First-principles data

Compound & Space group & Theory & Remark & Result \\
\hline
BaTiMnAs2O & Pmmm & HISS & another spin order may be lower & magnetic moment 4.79 μB/formula unit \\
Li$_{2}$PbZnO$_{4}$ & #82 & r2SCAN+rVV10 & - & magnetic moment per formula unit 0.00 μB \\
Mn$_{2}$CrSiS$_{6}$ & #146 & HISS & another spin order may be lower & total spin moment 12.0 μB/formula unit \\
CuAg3Br4Cl4 & C2/m & HSE06+D3(BJ) & another spin order may be lower & total magnetization per formula unit 2.16 Bohr magnetons \\
Zr2CoRh & P21/m & r²SCAN & - & total magnetic moment per formula unit 0.00 μB \\
Ti2SiO6 & P-31m & B3LYP & - & total spin moment 0.00 μB/formula unit \\
Sr$_{3}$RhSi & #129 & GGA-PBEsol & - & total magnetic moment per formula unit 0.00 μB \\
AlCl3 & C2/m & r2SCAN+D4 & - & magnetic moment 0.00 μB/formula unit \\
BaB$_{2}$MnO$_{6}$ & #167 & PBE+U & another spin order may be lower & net magnetic moment 3.0 μB/formula unit \\
AuAlBr$_{4}$ & #112 & r²SCAN & - & total spin moment 0.00 μB/formula unit \\
VPtNi$_{2}$Si$_{4}$ & #6 & revTPSS & another spin order may be lower & magnetic moment per formula unit 0.87 μB \\
Na$_{2}$NiSe$_{2}$ & #12 & r2SCAN+rVV10 & - & net magnetic moment 0.00 μB per formula unit \\
TaMnAl & #74 & r²SCAN & - & magnetic moment per formula unit 0.00 μB \\
Ba$_{3}$Ni$_{2}$O$_{5}$ & #64 & r2SCAN+U & - & total spin moment 0.00 μB per formula unit \\
Ir$_{2}$Si$_{3}$ & #31 & r²SCAN & - & magnetic moment 0.00 μB per formula unit \\
Cu$_{3}$SnS$_{5}$ & #160 & r²SCAN & - & total spin moment per formula unit 0.00 μB \\
Ti4SiC2 & P63/mmc & r²SCAN & - & net moment per formula unit 0.00 μB \\
CaGd$_{2}$S$_{2}$F$_{4}$ & #139 & r²SCAN & - & total spin moment 0.00 μB per formula unit \\
nickel digermanide (NiGe$_{2}$) & #225 & r2SCAN+rVV10 & - & total spin moment per formula unit 0.00 μB \\
Fe$_{2}$PdPtTe$_{8}$ & #12 & r²SCAN & another spin order may be lower & total magnetic moment 2.25 μB per formula unit \\
Hf$_{2}$Al$_{3}$ & #43 & r²SCAN & - & total magnetization per formula unit 0.00 Bohr magnetons \\
Cs$_{4}$Ag$_{2}$WSiS$_{8}$ & #5 & HSE06 & - & M$_{tot}$ 0.00 μB per formula unit \\
CoLa$_{2}$PbSrTe$_{2}$O$_{12}$ & R3 & r2SCAN50 & another spin order may be lower & net moment 3.00 μB/formula unit \\
Ca4PH3I2 & R-3m & r²SCAN & - & magnetic moment per formula unit 0.00 μB \\
CeRuZn & #62 & r²SCAN & - & magnetic moment 0.00 μB/formula unit \\
NaCl-type indium monoselenide & - & r²SCAN & - & total spin moment 0.00 μB per formula unit \\
Li$_{3}$Se$_{4}$ & #1 & r2SCAN+rVV10 & - & total spin moment per formula unit 0.00 μB \\
CuGaGeP$_{3}$ & #17 & r2SCAN+rVV10 & - & total magnetic moment per formula unit 0.00 μB \\
HfVSe$_{2}$Te$_{2}$ & #164 & r2SCAN+D3(BJ)+SOC & another spin order may be lower & net moment 1.27 μB/formula unit \\
ZrCuSiAs & #129 & GGA-PBEsol & - & magnetic moment 0.00 μB per formula unit \\
palladium disulfide (PdS$_{2}$) & #9 & r2SCAN+rVV10 & - & total magnetic moment per formula unit 0.00 μB \\
Fe$_{4}$O$_{5}$ & #63 & r²SCAN & the magnetic order is undecided & total magnetization per formula unit 4.37 Bohr magnetons \\